Computed values

| formula | space group | case | functional | V0 (RPBE) [Å3/atom] | E_form (GGA-RPBE) [eV atom⁻¹] |
|---|---|---|---|---|---|
| BaPd | P6₃/mmc | compare: structure | RPBE | 41.12 | -0.522 |